Fe2Co3 in P3m1, -1% uniaxial strain along [0001]
functional: EAM (force field)
volume: 11 Å³ per atom